{"formula": "LaH2Br", "sg": "R-3m, No. 166", "case": "shear strain of +2.25% between the [11-20] and [0001] directions", "xc": "vdW-DF", "reciprocal of the direction-averaged inverse hole effective mass [m0]": 0.630}
{"formula": "calcium tantalum oxide (Ca2Ta2O7)", "sg": "Cmcm, No. 63", "xc": "r2SCAN", "valence-band separation Ev1 − Ev2 [eV]": 0.03}
{"formula": "Ba2TaOS3", "sg": "Immm, No. 71", "xc": "r2SCAN", "average Bader volume per Ba atom [Å³]": 25.2, "average Bader volume per Ta atom [Å³]": 12.1, "average Bader volume per O atom [Å³]": 14.2, "average Bader volume per S atom [Å³]": 28.1}
{"formula": "Ni2BC", "sg": "P-1, No. 2", "xc": "HSE06", "density of states within about 0.4 eV of the Fermi energy [states/eV per atom]": 0.261}
{"formula": "δ-GeS2", "case": "at 600 kelvin", "xc": "r2SCAN+rVV10", "lattice thermal conductivity (κl) along [100] [W/(m K)]": 0.93, "κ_lat (b axis) [W/(m K)]": 0.93, "lattice thermal conductivity along the c axis [W/(m K)]": 1.2}
{"formula": "strontium lanthanum copper selenide (SrLaCuSe3)", "sg": "P21/m, No. 11", "xc": "HSE06", "calculated Eg (direct) [eV]": 1.46, "calculated band gap in the presence of spin-orbit coupling [eV]": 1.45}
{"formula": "Tl2SnCl2F2", "sg": "I4/mmm, No. 139", "xc": "r2SCAN+rVV10", "5p-projected electron count per Sn site in the occupied bands": 0.9, "Sn 5p-band center vs. VBM (occupied states) [eV]": -5.71, "3p-projected electron count per Cl site in the occupied bands": 5.4, "Cl 3p-band center vs. VBM (occupied states) [eV]": -3.74, "2p-projected electron count per F site in the occupied bands": 5.6, "F 2p-band center vs. VBM (occupied states) [eV]": -5.38}
{"formula": "La-Au-Ga compound LaAu5Ga2", "sg": "Immm, No. 71", "xc": "r2SCAN", "5d-projected electron count per La site in the occupied bands": 2.0, "occupied La 5d band center relative to the Fermi level [eV]": -2.79, "4f-projected electron count per La site in the occupied bands": 0.2, "occupied La 4f band center relative to the Fermi level [eV]": -2.04, "5d-projected electron count per Au site in the occupied bands": 9.6, "occupied Au 5d band center relative to the Fermi level [eV]": -4.73}
{"formula": "lanthanum scandium oxide (La3ScO6)", "sg": "R-3, No. 148", "xc": "r2SCAN", "αe": 2.29, "polaron binding energy for electrons [meV]": 162, "electron effective mass including polaronic renormalisation [m0]": 1.2, "average LO phonon energy [meV]": 69}
{"formula": "YVSe2S2", "sg": "P-1, No. 2", "xc": "r2SCAN+rVV10", "density of states effective mass of holes [m0]": 2.5, "300 K effective density of valence-band states NV [per cm³]": 1e+20, "valence-band separation Ev1 − Ev2 [eV]": 0.25}
{"formula": "sodium plutonium telluride (NaPu2Te3)", "sg": "Immm, No. 71", "xc": "r2SCAN+rVV10", "magnetic moment at the Pu site [Bohr magnetons]": 5.24}
{"formula": "BaSbS2F", "sg": "Pnma", "case": "light: 638, lifetime: 1, gap: HSE06, bands: semilocal, shift: 0.8", "xc": "AMSET (on r2SCAN's bands)", "remark": "with an input set by hand", "electron drift mobility in the PV cell [cm2/V·s]": 79.5, "hole drift mobility in the PV cell [cm2/V·s]": 22.3}
{"formula": "M'-LuTaO4", "sg": "P2/c, No. 13", "case": "Zr dopant on a Lu site (Zr_{Lu})", "xc": "r2SCAN with HSE06 band edges", "ZPL position for hole capture by a center of charge 0 [eV]": 4.81, "Franck-Condon shift dFC for capture of a hole by a center of charge 0 [eV]": 0.84, "mean energy of the phonons coupled to hole capture by a centre of charge 0 [meV]": 79, "S (Huang–Rhys, lower bound) for h⁺ capture at q = 0": 10.7, "classical nonradiative hole-trapping barrier (defect charge 0 before capture) [eV]": 4.65, "free-to-bound emission peak (radiative hole capture, initial q = 0) [eV]": 3.96}
{"formula": "rubidium lithium yttrium chloride (Rb2LiYCl6)", "sg": "Fm-3m, No. 225", "xc": "r2SCAN+rVV10 shifted to the HSE06 gap", "direct absorption edge (α = 10 μm⁻¹) [eV]": 6.72, "direct absorption coefficient at 589 nm [per μm]": 0.00, "ideal solar conversion efficiency of a 0.5 micron thick PV cell without phonon-assisted absorption [%]": 0.0}
{"formula": "MgCuZn2Se4", "sg": "I-42m", "case": "on the lattice of MgAgZn2Se4", "xc": "r2SCAN+SOC", "calculated band gap [eV]": 0.00}
{"formula": "barium silver neptunium selenide (BaAgNpSe3)", "sg": "Cmcm, No. 63", "xc": "r2SCAN+rVV10", "ΔHf [eV/atom]": -1.67}
{"formula": "sodium scandium telluride (NaScTe2)", "sg": "R-3m, No. 166", "xc": "r2SCAN+rVV10", "m*_DOS (electrons) [m0]": 1.9, "effective density of states in the conduction band at 300 K [per cm³]": 6.7e+19, "gap to the next-higher conduction band [eV]": 1.13, "hole effective mass mh* [m0]": 0.41, "density of states effective mass of holes [m0]": 0.96, "300 K effective density of valence-band states NV [per cm³]": 2.4e+19}
{"formula": "EuGa2Sb2O7", "sg": "R32", "xc": "r2SCAN", "calculated band gap [eV]": 0.07}
{"formula": "Mg-Pd-Au compound MgPd3Au", "sg": "C2/c, No. 15", "xc": "r2SCAN", "ΔHf [eV/atom]": -0.43}
{"formula": "titanium manganese iron germanide (TiMnFeGe)", "sg": "F-43m, No. 216", "xc": "r2SCAN", "absorptive part of the interband relative permittivity at 3 eV": 16, "absorptive part of the interband relative permittivity at 5 eV": 10}
{"formula": "Zr-Ag-Al compound Zr2AgAl", "sg": "I4/mmm, No. 139", "xc": "PBEsol", "second-order elastic constant C44 [GPa]": 78.70, "direction-averaged Drude plasma frequency [eV]": 5.109, "unscreened plasma energy in the basal plane [eV]": 5.551, "Drude ħω_p (c-axis component) [eV]": 4.086, "directionally averaged resistivity–mean free path product [10⁻¹⁶ Ω m²]": 9.167, "basal-plane ρλ [10⁻¹⁶ Ω m²]": 7.688}
{"formula": "Mg-Ru-Zn compound Mg2RuZn3", "sg": "R-3m, No. 166", "xc": "r2SCAN", "absorptive part of the interband relative permittivity at 0.5 eV": 51, "absorptive part of the interband relative permittivity at 0.75 eV": 25, "absorptive part of the interband relative permittivity at 1 eV": 22, "absorptive part of the interband relative permittivity at 1.25 eV": 23, "absorptive part of the interband relative permittivity at 1.5 eV": 22, "absorptive part of the interband relative permittivity at 2 eV": 16}
{"formula": "nickel gallium selenide (NiGa2Se4)", "sg": "P1, No. 1", "xc": "r2SCAN", "hull distance [meV/atom]": 49, "E_coh [eV/atom]": 3.49, "mass density [g/cc]": 5.13}
{"formula": "indium hafnium oxide (In2HfO5)", "sg": "Pnma, No. 62", "xc": "HSE06", "calculated band gap [eV]": 3.12}
{"formula": "Ti-W-Re compound TiW2Re", "sg": "Immm, No. 71", "case": "(011) surface plane", "xc": "r2SCAN", "γ_surf [J/m2]": 3.56}
{"formula": "yttrium zinc antimonide (Y5Zn2Sb)", "sg": "I4/mcm, No. 140", "xc": "r2SCAN", "ΔHf [eV/atom]": -0.58}
{"formula": "Li2GeF6", "sg": "P42/mnm", "case": "Ge on Li's site", "xc": "HSE06", "E(3+/1+) - E_VBM [eV]": 3.42, "E_CBM - E(3+/1+) [eV]": 5.39}
{"formula": "magnesium indium gallium telluride (MgInGaTe4)", "sg": "I-4, No. 82", "case": "at 600 kelvin", "xc": "r2SCAN+rVV10", "lattice contribution to the thermal conductivity [W/(m K)]": 1.6, "lattice thermal conductivity without isotope scattering [W/(m K)]": 1.6, "κ_lat (grain size 100 nm) [W/(m K)]": 1.1, "phonon thermal diffusivity [mm²/s]": 1.3, "constant-volume heat capacity [MJ/(m³ K)]": 1.23, "heat-capacity-weighted anharmonic linewidth-to-frequency ratio in percent": 2.7}
{"formula": "Nb2Mo2CN3", "sg": "P3m1, No. 156", "case": "+2.4% [0001] uniaxial strain", "xc": "BLYP", "density of states within about 0.2 eV of the Fermi energy [states/eV per atom]": 0.380}
{"formula": "C2H8Co3O10S2", "sg": "P21/c, No. 14", "xc": "r2SCAN+rVV10", "mh* (∥ b) [m0]": 6.3}
{"formula": "rock-salt HgTe", "sg": "Fm-3m", "xc": "LDA", "density of states within about 0.4 eV of the Fermi energy [states/eV per atom]": 0.510}
{"formula": "C14H18Cl4MoN2", "sg": "C2/m", "xc": "r2SCAN+rVV10", "C46 [GPa]": -1.3}